Calculated properties

PBEsol run on InO7ScSi2 (space group C2, no. 5) finished: conventional cell volume = 258.6 Å³, number of atoms in the cell = 22
r2SCAN run on CuS10Ti5 (space group P-1, no. 2) finished: conventional cell volume (Z = 1) = 295.2 Å³
r2SCAN+rVV10 run on Ba2InSmTe5 (space group Cmc2_1, no. 36) finished: conventional cell volume (36 atoms) = 1324 Å³
r2SCAN+rVV10 run on BaPaRbS4 (space group I4mm, no. 107) finished: conventional cell volume (Z = 2) = 436.9 Å³
r2SCAN run on BaF6Te (space group Fdd2, no. 43) finished: conventional cell volume (Z = 16) = 2041 Å³
optB88-vdW run on AgCl2Li (space group R3m, no. 160) finished: conventional cell volume (hexagonal axes) = 285.2 Å³, number of formula units Z = 3
r2SCAN run on C3PY5 (space group Cmcm, no. 63) finished: conventional cell volume (Z = 4) = 690.5 Å³, volume per atom = 19.18 Å³
PBEsol run on CuOSSc (space group R-3m, no. 166) finished: conventional cell volume (hexagonal axes) = 318.7 Å³, number of atoms in the cell = 24
PBE run on K3SbTe4 (space group R3c) finished: conventional cell volume (hexagonal axes, 48 atoms) = 1952 Å³
PET-MAD-S 1.6 (machine-learned potential) run on Cd5SSe3Te (space group Cm, no. 8) finished: conventional cell volume = 470.0 Å³, number of atoms in the cell = 20
r2SCAN run on SrPtCd (space group Pnma) finished: conventional cell volume (Z = 4) = 291.4 Å³
HSE06 run on CuSnTa (space group P6_3/mmc, no. 194) finished: conventional cell volume = 101.4 Å³, number of atoms in the cell = 6, volume per atom = 16.91 Å³
HSE06 run on Al2BGa2InP6 (space group Cm, no. 8) finished: conventional cell volume = 472.5 Å³, number of atoms in the cell = 24
PET-MAD-S 1.6 (machine-learned potential) run on Ge2Si2TaTi (space group C2, no. 5) finished: conventional cell volume = 179.5 Å³, number of formula units Z = 2
PBEsol run on O13Pb4Sn2Ta2 (space group Imm2, no. 44) finished: conventional cell volume (Z = 2) = 598.9 Å³, volume per atom = 14.26 Å³
r2SCAN+D3(BJ)-ATM run on Cs3Li3Sb2 (space group R-3m, no. 166) finished: conventional cell volume (hexagonal axes) = 937.2 Å³, number of formula units Z = 3, volume per atom = 39.05 Å³
LDA run on BiGaO4 (space group Cmmm, no. 65) finished: conventional cell volume (Z = 2) = 138.3 Å³
r2SCAN run on Fe2HNi (space group I4/mmm, no. 139) finished: conventional cell volume = 73.12 Å³, number of atoms in the cell = 8
MS-B86bl run on BaSr2SnO (space group P4/mmm) finished: conventional cell volume (5 atoms) = 149.9 Å³
HSE06 run on Pd3InCu2 (space group P-3m1) finished: conventional cell volume = 92.06 Å³, number of atoms in the cell = 6
PBEsol run on Cd2Zn2S3Se (space group P3m1) finished: conventional cell volume = 181.0 Å³, number of formula units Z = 1
r2SCAN run on CoCuHf2Sn2 (space group P-4m2, no. 115) finished: conventional cell volume (6 atoms) = 114.1 Å³, volume per atom = 19.01 Å³
r2SCAN run on Cl2EuF12Ra6 (space group P-6, no. 174) finished: conventional cell volume = 432.4 Å³, number of atoms in the cell = 21, volume per atom = 20.59 Å³
r2SCAN+rVV10 run on La4Te3Zn (space group Pm-3m, no. 221) finished: conventional cell volume (Z = 1) = 264.8 Å³